Computed values

La2ScPd3Ga4 (P-4m2) was studied in r2SCAN meta-GGA, where its average Bader charge of La equals 1.53 e, its average Bader charge of Sc equals 1.46 e, its average Bader charge of Pd equals -1.14 e and its average Bader charge of Ga equals -0.28 e.
K2ZnP4O12 (Cc) was studied in r2SCAN meta-GGA, where its average Bader charge of K equals 0.90 e, its average Bader charge of Zn equals 1.49 e, its average Bader charge of P equals 3.87 e and its average Bader charge of O equals -1.56 e.
Within r2SCAN meta-GGA, Sc4In5Al2 (P2/m) is found to have an average Bader charge of Sc of 1.33 e, an average Bader charge of In of -0.79 e and an average Bader charge of Al of -0.70 e.
Within r2SCAN meta-GGA, CrFe4Ir (F-43m) is found to have an average Bader charge of Cr of 0.85 e, an average Bader charge of Fe of 0.08 e and an average Bader charge of Ir of -1.18 e.
AgRhPuO6 (C2/c) was studied in r2SCAN meta-GGA, where its average Bader charge of Ag equals 1.06 e, its average Bader charge of Rh equals 1.53 e, its average Bader charge of Pu equals 2.67 e and its average Bader charge of O equals -0.88 e.
Rb2Ac2ZrS6 (C2/m) was studied in r2SCAN+rVV10, where its average Bader charge of Rb equals 0.82 e, its average Bader charge of Ac equals 2.06 e, its average Bader charge of Zr equals 2.24 e and its average Bader charge of S equals -1.33 e.
Within r2SCAN meta-GGA, MgCoAl3 (Pnma) is found to have an average Bader charge of Mg of 1.52 e, an average Bader charge of Co of -4.29 e and an average Bader charge of Al of 0.92 e.
Pd8In2Ge (Immm) was studied in r2SCAN meta-GGA, where its average Bader charge of Pd equals -0.27 e, its average Bader charge of In equals 0.80 e and its average Bader charge of Ge equals 0.56 e.
Within r2SCAN meta-GGA, Cs2SnF6 (P-3m1) is found to have an average Bader charge of Cs of 0.94 e, an average Bader charge of Sn of 2.81 e and an average Bader charge of F of -0.78 e.
La2Pd4Ga3Bi (P-4m2) was studied in r2SCAN meta-GGA, where its average Bader charge of La equals 1.63 e, its average Bader charge of Pd equals -0.90 e, its average Bader charge of Ga equals 0.14 e and its average Bader charge of Bi equals -0.09 e.
Within r2SCAN meta-GGA, CaCu3Ge (Cmcm) is found to have an average Bader charge of Ca of 1.42 e, an average Bader charge of Cu of -0.27 e and an average Bader charge of Ge of -0.62 e.
Within r2SCAN meta-GGA, CaAg3F6 (Cmmm) is found to have an average Bader charge of Ag of 0.92 e, an average Bader charge of Ca of 1.70 e and an average Bader charge of F of -0.74 e.
NaMnIn2Cl5 (Cmc2_1) was studied in r2SCAN+U+rVV10, where its average Bader charge of Na equals 0.88 e, its average Bader charge of Mn equals 1.43 e, its average Bader charge of In equals 0.79 e and its average Bader charge of Cl equals -0.78 e.
Li3Pb2NpSe6 (C2/m) was studied in r2SCAN+rVV10, where its average Bader charge of Li equals 0.90 e, its average Bader charge of Pb equals 0.95 e, its average Bader charge of Np equals 1.89 e and its average Bader charge of Se equals -1.08 e.
LaY3B24 (Pmmm) was studied in r2SCAN meta-GGA, where its average Bader charge of La equals 1.75 e, its average Bader charge of Y equals 1.93 e and its average Bader charge of B equals -0.31 e.
Within r2SCAN meta-GGA, Ac4Rh3 (C2/m) is found to have an average Bader charge of Ac of 1.27 e and an average Bader charge of Rh of -1.70 e.
Within r2SCAN+rVV10, C18H14O2S2 (P-1) is found to have an average Bader charge of C of 0.05 e, an average Bader charge of H of 0.07 e, an average Bader charge of O of -1.19 e and an average Bader charge of S of 0.22 e.
Within r2SCAN meta-GGA, LiAgPb2F6 (R-3) is found to have an average Bader charge of Li of 0.92 e, an average Bader charge of Ag of 0.75 e, an average Bader charge of Pb of 1.57 e and an average Bader charge of F of -0.80 e.
Within r2SCAN+rVV10, LiCSO3F3 (P2_1/c) is found to have an average Bader charge of Li of 0.91 e, an average Bader charge of C of 1.89 e, an average Bader charge of S of 3.49 e, an average Bader charge of O of -1.43 e and an average Bader charge of F of -0.66 e.
Within r2SCAN meta-GGA, LuGeO3Cl (C2/m) is found to have an average Bader charge of Lu of 2.21 e, an average Bader charge of Ge of 2.54 e, an average Bader charge of O of -1.33 e and an average Bader charge of Cl of -0.77 e.
C8H11ClN4S (P-1) was studied in r2SCAN+rVV10, where its average Bader charge of C equals 0.57 e, its average Bader charge of H equals 0.07 e, its average Bader charge of N equals -1.30 e, its average Bader charge of S equals 0.13 e and its average Bader charge of Cl equals -0.27 e.
Within r2SCAN meta-GGA, VFe2Zn (P4/mmm) is found to have an average Bader charge of V of 0.91 e, an average Bader charge of Fe of -0.35 e and an average Bader charge of Zn of -0.22 e.
Sc6TeSe3S2 (C2/m) was studied in r2SCAN meta-GGA, where its average Bader charge of Sc equals 1.57 e, its average Bader charge of Te equals -1.37 e, its average Bader charge of Se equals -1.49 e and its average Bader charge of S equals -1.79 e.
PuOs2Si2 (I4/mmm) was studied in r2SCAN meta-GGA, where its average Bader charge of Pu equals 1.51 e, its average Bader charge of Os equals -1.39 e and its average Bader charge of Si equals 0.64 e.